At the PET-OMat-S (machine-learned potential) level, Ti2TaNi3Ge3 in Amm2 shows a volume of the conventional unit cell of 254.2 Å³, a number of atoms in the cell of 18 and a volume per atom of 14.12 Å³.

At the PET-MAD-S 1.6 (machine-learned potential) level, Sc3PS2 in C2/m shows a volume of the conventional unit cell of 217.1 Å³ and a number of formula units Z of 2.

According to SevenNet-l3i5 (machine-learned potential), NaLaZr2O6 in P4/mmm has a volume of the conventional unit cell (10 atoms) of 143.8 Å³.

At the GGA-PBEsol level, SrCaTi₂O₆ in Fm3̄m shows a volume of the conventional unit cell of 464.0 Å³ and a number of formula units Z of 4.

According to r²SCAN, ZrTi3N4 in Cmmm has a volume of the conventional unit cell of 328.5 Å³ and a number of atoms in the cell of 32.

According to r²SCAN, CaPd₄In in F4̄3m has a volume of the conventional unit cell of 432.7 Å³ and a number of formula units Z of 4.

According to r²SCAN, Si16BC14N in Pmm2 has a volume of the conventional unit cell of 332.8 Å³ and a number of formula units Z of 1.

At the PBE+U level, Gd₆Co₆AsP₁₆ in I4̄3m shows a volume of the conventional unit cell of 1003 Å³ and a number of formula units Z of 2.